DFT results

Ge3 Ti1 (Cmcm, no. 63) / r2SCAN+SOC / volume of the unit cell 268.2 Å³ / number of formula units Z 4 / volume per atom 16.76 Å³
C1 Cu1 V2 (P63/mmc, no. 194) / DFT-r2SCAN / cell volume V 90.64 Å³ / number of formula units Z 2
Ag9 Cu1 (P4/m, no. 83) / MACE-MPA-0 (machine-learned potential) / unit cell volume 174.8 Å³ / number of formula units Z 1 / volume per atom 17.48 Å³
Bh CoPt (P-6m2, no. 187) / EAM (force field) / conventional cell volume 25.38 Å³ / number of atoms in the cell 2
Al1 In1 Na2 Se4 (I-4, no. 82) / DFT-r2SCAN / cell volume 451.4 Å³ / number of atoms in the cell 16 / volume per atom 28.21 Å³
Fe4 Si3 Zr1 (P4/mmm, no. 123) / DFT-HSE06 / volume of the unit cell (8 atoms) 90.51 Å³
Co1 Ti4 Zn3 (P4/mmm, no. 123) / HSE12 / cell volume 116.6 Å³ / number of formula units Z 1
O8 V7 (Cm, no. 8) / r2SCAN+U / cell volume 308.1 Å³ / number of formula units Z 2 / volume per atom 10.27 Å³